{"compound": "tantalum carbide", "space_group": "#156", "method": "PET-OMAD-S (machine-learned potential)", "unit cell volume (Z = 10) [Å³]": 275.2, "volume per atom [Å³]": 13.76}
{"compound": "cubic magnesium stannide", "method": "DFT-PBEsol", "unit-cell volume [Å³]": 305.0, "number of atoms in the cell": 12, "volume per atom [Å³]": 25.41}
{"compound": "Hf10RuSb5", "space_group": "#97", "method": "DFT-r2SCAN", "cell volume V (32 atoms) [Å³]": 672.6}
{"compound": "RbCaSb", "space_group": "#129", "method": "PET-OMat-S+D3(BJ) (machine-learned potential)", "unit cell volume [Å³]": 237.3, "number of atoms in the cell": 6}
{"compound": "Sr2WO5", "space_group": "#15", "method": "DFT-PBEsol", "unit-cell volume [Å³]": 462.9, "number of formula units Z": 4}
{"compound": "Co3GeTe2", "space_group": "#194", "method": "r²SCAN+rVV10", "unit cell volume (Z = 2) [Å³]": 214.1, "volume per atom [Å³]": 17.84}
{"compound": "grossite (calcium dialuminate)", "method": "PET-OMATPES (a learned potential that was trained on r²SCAN), at its own relaxed structure and not DFT's", "cell volume [Å³]": 597.1, "number of atoms in the cell": 48}
{"compound": "indium(III) selenide", "space_group": "#141", "method": "r²SCAN+rVV10", "conventional cell volume [Å³]": 2171, "number of atoms in the cell": 80, "volume per atom [Å³]": 27.14}